{"compound": "AlSiO3", "space_group": "P-31m, trigonal", "method": "r2SCAN+D4", "unit cell volume [Å³]": 106.6, "number of atoms in the cell": 10}
{"compound": "OsReCr2B2", "space_group": "Fmm2, orthorhombic", "method": "DFT (r2SCAN)", "conventional cell volume (Z = 4) [Å³]": 257.5}
{"compound": "Ag2CoNb4", "space_group": "Cmmm, orthorhombic", "method": "DFT (PBEsol)", "cell volume [Å³]": 226.4, "number of formula units Z": 2}
{"compound": "Os3Ca2B5", "space_group": "C2, monoclinic", "method": "DFT (r2SCAN)", "unit-cell volume [Å³]": 279.4, "number of atoms in the cell": 20}